Boltzmann equation in r²SCAN+U run on CaNb4VO12 [P1] finished: share of the lattice thermal conductivity that is tunnelling between modes in r2SCAN+U at 300 K = 17.3 %, mean width of the phonons, as a share of their frequency, in r2SCAN+U at 300 K = 2.9 %
r²SCAN shifted to the HSE06 gap run on IrAsP [P2_1/c, #14] finished: calculated onset above band gap = 0.90 eV, onset of direct absorption at 10 per μm = 1.98 eV, direct absorption at 589 nm = 15 per μm, efficiency of an ideal solar cell 0.5 μm thick by direct absorption = 10.7 %
r²SCAN run on CaRu2SiP [I4mm, #107] finished: absorption of a small sphere in water (400 to 700 nm) = 17 μm²/μm³, absorption of a small sphere in water (700 to 1350 nm) = 8.0 μm²/μm³
r²SCAN run on YScPdAg [F-43m, #216] finished: mean Bader basin volume (Y) = 15.4 Å³, mean Bader basin volume (Sc) = 12.4 Å³, mean Bader basin volume (Pd) = 28.6 Å³, mean Bader basin volume (Ag) = 26.6 Å³
r²SCAN run on beta-DyAl3 finished: nearest neighbours (Al–Al) = 2.71 Å, nearest neighbours (Dy–Al) = 2.96 Å
r²SCAN+rVV10 run on SiC(110) [F-43m]/monoclinic Ga2O3(100) finished: work of separation = 2.19 J/m², shortest distance across = 1.69 Å, interface dipole = 1.58 eV
r²SCAN+rVV10 and r²SCAN run on MgHgSn2P4 [I-4, #82] finished: strongest Raman line = 298 cm-1, strongest Raman line percent of area = 33, strongest Raman line efficiency = 3800 ×10⁻⁹ per cm per sr, total Raman efficiency = 12000 ×10⁻⁹ per cm per sr, mean electronic permittivity = 10.48
r²SCAN+rVV10 run on RbAgScCl5 [C2/c, #15] finished: electron density of states mass = 1.6 m_e, effective density of conduction states at 300 K = 5.2e+19 per cm³, distance to the next conduction band = 0.18 eV, hole mass = 2.7 m_e, hole density of states mass = 2.4 m_e, effective density of valence states at 300 K = 9.1e+19 per cm³
r²SCAN run on Rb3La(PO4)2 [P-3m1, #164] finished: field gradient Vzz (La) = 1.14 ×10²¹ V/m², field gradient's asymmetry (La) = 0.00, quadrupole coupling size (La) = 5.66 MHz, highest NQR line (La) = 1.21 MHz, field gradient Vzz (P) = -2.70 ×10²¹ V/m², field gradient's asymmetry (P) = 0.00
HSE06 run on TaNbFe2Sb2 [Pm, #6] finished: calculated band gap = 1.36 eV
GGA-PBEsol run on PuIn3 [Pm-3m] (remark: not the ground state) finished: elastic constant C12 = 44.32 GPa, elastic constant C44 = 49.50 GPa, largest spin moment on one atom = 5.135 μB, Poisson's ratio (Hill average) = 0.238, longitudinal speed of sound in a polycrystal = 3.454 km/s, transverse speed of sound in a polycrystal = 2.024 km/s
r²SCAN + spin-orbit coupling run on MgHfPd2Bi2 [I-42d, #122], holes (remark: The undoped crystal's own electrons and holes change the coefficient by 10 μV/K or more up to 10¹⁹ per cm³ at 300 K, up to 10²⁰ at 600 K and up to 10²⁰ at 900 K, and the second set's often at heavier doping and lower temperature too. Those values hang on the overlap, and on giving electrons and holes the same relaxation time. HSE06 gives these bands no gap) finished: Seebeck coefficient at 600 K (doping 1e+18 per cm³) = 31 μV/K, Seebeck coefficient at 600 K (doping 1e+19 per cm³) = 45 μV/K, Seebeck coefficient at 600 K (doping 1e+20 per cm³) = 111 μV/K, Seebeck coefficient at 600 K (doping 1e+21 per cm³) = 65 μV/K
r²SCAN run on MgZrCoIn [P4_2/mmc, #131] finished: density of states within about 0.4 eV of the Fermi level = 0.728 states/eV per atom, spin polarisation near the Fermi level = -0.18 %, largest spin moment on one atom = 1.573 μB
r²SCAN run on Al3As2Sb [P31m, #157] finished: hole mass (harmonic mean over directions) = 0.288 m_e
HSE06 run on ordered Mg0.25Hg0.75Cl2 [R-3m, #166] finished: calculated band gap = 3.39 eV
r²SCAN+rVV10 run on tetragonal Zr3Si(100)/orthorhombic SrBi2Ta2O9(100) finished: shortest distance across = 2.05 Å
r²SCAN run on ordered Hf0.25Ti0.75Mn2 [P3m1, #156] finished: volume = 14.6 Å³/atom
r²SCAN run on Pt6CdSn [P4/mmm, #123] finished: electrons per atom (filled shells, Pt 5d) = 9.1, band centre from the Fermi level (filled shells, Pt 5d) = -3.11 eV, electrons per atom (filled shells, Cd 4d) = 10, band centre from the Fermi level (filled shells, Cd 4d) = -8.75 eV, electrons per atom (filled shells, Sn 5s) = 1.5, band centre from the Fermi level (filled shells, Sn 5s) = -7.87 eV
r²SCAN with HSE06 band edges run on Ba2MgC6O6N6 [R-3], Mg on Ba's site finished: transition level above valence band (+1/0) = 1.12 eV, transition level below conduction band (+1/0) = 4.57 eV
r²SCAN run on ScNi6Si4 [P-6m2, #187] finished: bulk modulus = 192 GPa
GGA-PBEsol run on SrZnTi2N4 [P4mm, #99] finished: lowest optical phonon at the zone centre (negative if imaginary) = -224.7 cm⁻¹
r²SCAN run on NaTbO2 [I4_1/amd, #141], at 600 kelvin finished: median free path (heat carriers) = 45 nm, median speed (heat carriers) = 3.0 km/s, median lifetime (heat carriers) = 16 ps
r²SCAN run on Ni2ZnGa [P4/mmm, #123] finished: unscreened plasma energy of free electrons = 6.59 eV, least unscreened plasma energy over polarisations = 5.87 eV, lowest plasmon = 15.78 eV, plasmonic quality −ε1/ε2 at 633 nm = 0.46, sunlight absorbed by an opaque piece = 38 %, daylight through a 10 nm film = 39 %
r²SCAN run on PdNi2In [P4/mmm, #123] finished: longitudinal speed of sound in a polycrystal = 5.021 km/s, transverse speed of sound in a polycrystal = 2.564 km/s, elastic Debye temperature = 355.8 K
r²SCAN run on Ca2CuIn [P4/mmm, #123] finished: resistivity times mean free path, ρλ (along c) = 13.56 10⁻¹⁶ Ω m²
r²SCAN+SOC run on BaSrMg4Au2Ag2 [Amm2] finished: calculated band gap = 0.00 eV
r²SCAN run on BaPbTeO6 [P312] finished: shear modulus = 34.4 GPa, Young's modulus = 90.7 GPa, Poisson ratio = 0.32, density = 6.29 g/cm³, hydrostatic bulk modulus = 76.6 GPa, universal anisotropy index = 1.1
rVV10 run on Ti2W2AlC3 [P-6m2, #187], nitrogen dopant on a carbon site (N_{C}) (next to 6 Ti), dopant: N, 16.7% finished: density of states within about 0.4 eV of the Fermi level = 0.526 states/eV per atom
DD-RSH-CAM run on Mg3TeSe2 [Cc, #9], selenium monovacancy (V_{Se}), on the 4a site, fractional coordinates 0.39, 0.25, 0.63 finished: transition level above valence band (+2/0) = 2.24 eV, transition level below conduction band (+2/0) = 1.80 eV, transition level above valence band (0/-1) = 3.62 eV, transition level below conduction band (0/-1) = 0.42 eV
r²SCAN run on Ga3AlAs4 [P3m1] finished: lowest optical phonon at the zone centre (negative if imaginary) = 52.07 cm⁻¹, mean lattice thermal conductivity at 300 K = 35.31 W/(m K), lattice thermal conductivity across the c axis at 300 K = 38.81 W/(m K), mean lattice thermal conductivity at 300 K with a single isotope of each element = 35.95 W/(m K)
HSE06 run on BiGa2Al(BO3)4 [C2, #5] finished: calculated least direct gap = 5.57 eV, calculated band gap with spin-orbit coupling = 4.37 eV, calculated least direct gap with spin-orbit coupling = 4.43 eV
GLLB-SC run on cotunnite (PbCl2) [Pnma, #62], applied [010]–[100] shear of +1.5% finished: hole mass (harmonic mean over directions) = 1.981 m_e